Simulation summary

| compound | symmetry | functional | result |
|---|---|---|---|
| Ag2ZrTe3 | P21/m | r2SCAN+rVV10 | average net Bader charge per Ag atom 0.00 e; average net Bader charge per Zr atom 1.71 e; average net Bader charge per Te atom -0.57 e |
| TlHg2TcF6 | P21/m | r2SCAN+rVV10 | average net Bader charge per Tl atom 0.88 e; average net Bader charge per Hg atom 0.41 e; average net Bader charge per Tc atom 2.42 e; average net Bader charge per F atom -0.69 e |
| Mg6Pd7Al16 | Fm-3m | DFT-r2SCAN | average net Bader charge per Mg atom 1.48 e; average net Bader charge per Pd atom -3.89 e; average net Bader charge per Al atom 1.15 e |
| Ba2In3Ge2 | C2/m | DFT-r2SCAN | average net Bader charge per Ba atom 1.16 e; average net Bader charge per In atom -0.17 e; average net Bader charge per Ge atom -0.90 e |